AgCuSe3 (C2/c) by DFT-r2SCAN → cell volume per atom 22.6 Å³ per atom
Ca6RhGa2 (P-62m) by DFT-r2SCAN (remark: metallic, and in good metals electrons carry most of the heat) → Pugh's ratio B/G 1.94, longitudinal sound velocity 4.34 km s⁻¹, S-wave velocity VS 2.40 km s⁻¹, average speed of sound 2.67 km s⁻¹, T_Debye 262 K, minimum phonon thermal conductivity 0.55 W/m-K
C17H12BrClN2O (P-1) by r²SCAN+SOC → magnitude of the valence-band spin splitting 0.00 meV, spin-splitting coefficient αVB 0.00 eV Å, CB spin splitting 0.00 meV, linear spin-splitting coefficient of the conduction band 0.00 eV Å
Sr3IrIn (Pmmn) by DFT-r2SCAN → ε1 at 633 nm -0.59, ε2 at 633 nm 11
K2SrP4O12 (I-4), oxygen monovacancy, Wyckoff position 8g (0.19, 0.75, 0.34) by r²SCAN with HSE06 band edges (remark: further charges may be stable) → 0–0 transition energy for electron capture starting from charge state +2 4.93 eV, reorganisation energy λ for electron capture by a centre of charge +2 3.63 eV, mean energy of the phonons coupled to electron capture by a center of charge +2 25 meV, lower bound on the electron–phonon coupling strength (Huang–Rhys S) for electron capture at defect charge +2 143.5, classical barrier for nonradiative electron capture in the +2 charge state 0.12 eV, PL peak position for radiative electron capture by the +2 charge state 1.30 eV
BaYCuSeS2 (Cmcm) by r²SCAN+SOC → intrinsic Seebeck coefficient at 900 K -319 μV K⁻¹
Sr2Sn2AsP (P4mm) by r²SCAN+rVV10 → cell volume per atom 29.0 Å³ per atom
Cu2GeO3 (Imm2) by DFT-r2SCAN → cell volume per atom 11.8 Å³ per atom
K3Au3As2 (R-3m) by r²SCAN+rVV10 shifted to the HSE06 gap → calculated absorption onset energy minus bandgap 0.01 eV, photon energy hν at the 10 per micron onset of direct absorption 1.97 eV, linear absorption coefficient (direct transitions, 589 nm) 15 per μm, photovoltaic efficiency limit of a 0.5 μm film from direct optical transitions 32.6 %
La8PdSn2 (C2/m) by DFT-r2SCAN → bare plasma frequency ωpl 2.08 eV, Fermi velocity vF (rms) 2.44 ×10⁵ m/s, ρλ 29.4 ×10⁻¹⁶ Ω m², minimum plasma energy ħω_p 1.72 eV, ωp,max 2.31 eV, product of bulk resistivity and mean free path (ρ0λ) along the optimal axis 24.8 ×10⁻¹⁶ Ω m²
BiMgGa2O6 (C2/c) by DFT-r2SCAN → electron occupation of the 4p subshell per gallium atom 0.8, occupied Ga 4p band centre relative to the VBM -4.14 eV, electron occupation of the 2p subshell per oxygen atom 5.0, occupied O 2p band centre relative to the VBM -3.16 eV
ErCoGa (Pnma) by DFT-r2SCAN → electron occupation of the 4p subshell per gallium atom 2.5, occupied Ga 4p band centre relative to EF -2.48 eV
Y3Au2Zn4 (C2/m) by DFT-r2SCAN → electron occupation of the 4d subshell per yttrium atom 2.4, occupied Y 4d band centre relative to EF -2.24 eV, electron occupation of the 5d subshell per gold atom 9.6, occupied Au 5d band centre relative to EF -4.98 eV, electron occupation of the 3d subshell per zinc atom 9.9, occupied Zn 3d band centre relative to EF -7.33 eV
NiMnP2O7 (C2), at 300 K by r²SCAN+U → median group velocity of heat-carrying phonons 2.5 km s⁻¹
Cs2CeGe2O6 (R-3m) by r²SCAN+U → hull distance 17 meV per atom, calculated density 5.37 g/cm³
HfTa14Nb (Cmmm) by DFT-r2SCAN → principal EFG component Vzz at the Hf site 3.60 ×10²¹ V/m², η of the EFG at Hf 0.40, magnitude of CQ(Hf) 293 MHz, highest pure quadrupole resonance frequency of hafnium 61.8 MHz, principal EFG component Vzz at the Nb site 1.75 ×10²¹ V/m², η of the EFG at Nb 0.64